r2SCAN+rVV10 predicts that RbThSe₂Cl [P2₁/m, No. 11] has a nearest-neighbour Th–Cl distance of 2.68 Å, a nearest-neighbour Th–Se distance of 2.86 Å and a nearest-neighbour Rb–Cl distance of 3.23 Å. DFT (r2SCAN) predicts that BaBiO₂Cl [Cmcm, No. 63] has an average volume per atom of 22 Å3/atom. DFT (r2SCAN) predicts that YV₂Ga₂ [I4/mmm, No. 139] (under 10 GPa pressure) has an average volume per atom of 16 Å3/atom. MVS predicts that RbZnAuS2 [Cmme] (remark: doubtful) has a direction-averaged hole mass mh (harmonic mean) of 0.502 m0. DFT (PBEsol) predicts that the (0001) surface of Te [P3121] (9.9 Å film) has an E_vac − EF of 4.4 eV. Experimentally, Te (P3121) has a work function of 4.8 eV (approximate value). DFT (LDA) gives Sr₂Ni₄Si₃ [I4̄m2, No. 119] (fixed Sr₂Pt₄Si₃ cell) a spin polarization ratio near the Fermi energy of -7.70 % and a largest local spin magnetic moment μ_spin of 0.239 μ_B. DFT (r2SCAN) predicts that Sc₅MgZn₃ [P6₃/mcm, No. 193] has a real part of the dielectric function at 633 nm of 0.24 and an Im(ε) at 633 nm of 12. DFT (r2SCAN) gives RbLi2F3 [I4/mmm] an in-plane (ab) electron effective mass of 0.60 m0 and an electron effective mass me* along the c direction of 0.55 m0. r2SCAN with HSE06 band edges gives a native O interstitial in LiNbO3-type magnesium metastannate an E_ZPL (electron capture, initial charge +1) of 2.85 eV, a lattice reorganization energy λ (e⁻ capture, initial q = +1) of 1.30 eV, a ⟨ħω⟩ (e⁻ capture, initial q = +1) of 81 meV, a Huang–Rhys factor S (lower bound, electron capture, q = +1) of 15.9 and a PL peak position for radiative electron capture by the +1 charge state of 1.56 eV. DFT (r2SCAN) predicts that Sc₂Cr₃Ge₄ [P2₁/c, No. 14] has a plasma energy ħω_p of 1.37 eV, an rms Fermi velocity ⟨v_F²⟩^(1/2) of 1.53 ×10⁵ m/s, a ρ0 × λ of 43.7 ×10⁻¹⁶ Ω m², a min. plasma freq. of 1.17 eV, a ħω_p (max) of 1.62 eV and a ρλ product along the best axis of 31.8 ×10⁻¹⁶ Ω m². TASK gives CsTaOBr4 [C2] a me* of 3.32 m0. DFT (r2SCAN) predicts that MnNiPtAl [F4̄3m, No. 216] has a 3d-projected electron count per Mn site in the occupied bands of 5.6, a manganese 3d band centre (filled states only, Fermi level at zero) of -3.17 eV, a 3d-projected electron count per Ni site in the occupied bands of 8.9, a nickel 3d band centre (filled states only, Fermi level at zero) of -2.19 eV, a 5d-projected electron count per Pt site in the occupied bands of 9.1 and a platinum 5d band centre (filled states only, Fermi level at zero) of -4.47 eV. r2SCAN with spin–orbit coupling gives C₁₂H₁₂AgN₃O₃S [P1̄, No. 2] a SOC-induced valence-band spin splitting of 0.00 meV, a linear-in-k valence-band spin-splitting parameter of 0.00 eV Å, a spin-orbit-induced spin splitting in the conduction band of 0.00 meV and a conduction-band spin-splitting coefficient α of 0.00 eV Å. PBEsol+SOC gives stannite-type Cu₂HgGeS₄ (uniaxial strain ε = +2% along [100]) an elastic strain energy of 1.224 meV per atom and a uniaxial stress (+ tensile, − compressive) of 1.029 GPa. DFT (r2SCAN) predicts that CaPtSb (1 0 1) [Pnma, No. 62] (Ca-terminated, with CaPtSb beneath) has a mean in-plane tensile surface stress of 0.3 N/m. DFT (r2SCAN) predicts that Mn3Fe5 [Cmmm] has a shear modulus G of 59 GPa and a Young's modulus E of 151 GPa. DFT (r2SCAN) gives Y2Ir3PdSi4 [P-4m2] a Vzz(Y) of 4.68 ×10²¹ V/m², a (Vxx − Vyy)/Vzz at the Y site of 0.27, a Vzz(Pd) of 3.46 ×10²¹ V/m², a (Vxx − Vyy)/Vzz at the Pd site of 0.00, an absolute value of eQV_zz/h at the palladium nucleus of 55.3 MHz and a highest ν_NQR(Pd) of 16.6 MHz. DFT (r2SCAN) predicts that MnPtSi [Pnma] has a local magnetic moment on Mn of 3.68 μ_B and a local magnetic moment on Si of -0.12 μ_B. rVV10 predicts that C₃₂H₃₄N₂O₂Se₂ [P1̄, No. 2] has a direction-averaged hole mass mh (harmonic mean) of 4.580 m0, a shear modulus (VRH average) of 4.61 GPa, a modulus of elasticity (Hill average) of 12.41 GPa and a Voigt-Reuss-Hill Poisson ratio ν_VRH of 0.345. rVV10 gives Sb₄Se₄ICl₃ [Cm, No. 8] a K0 of 25 GPa. r2SCAN with HSE06 band edges predicts that YAu on an indium phosphide (100) substrate (remark: this method failed its lab check) has an electron barrier height of -0.15 eV and a hole barrier height of 1.49 eV. DFT (r2SCAN) gives Na₅CoO₂Te [P4/mmm, No. 123] an antiferromagnetic ordering temperature of 14 K, a mean-field estimate of the ordering temperature of 27 K, a Curie–Weiss temperature of -34 K, a spin wave (SW) bandwidth WSW of 7.0 meV, a spin-wave velocity vsw (maximum) of 3.5 km s⁻¹ and a smallest spin wave velocity of 1.1 km s⁻¹. DFT (PBEsol) predicts that MgZr₈ [I4/mmm, No. 139] has a shear modulus G of 30 GPa and a Young's modulus E of 82 GPa. DFT (r2SCAN) predicts that Fe₂Rh₅Sn [Pbam, No. 55] has a μ_0M_s of 0.96 T and a spin polarization at the Fermi level of 37 %.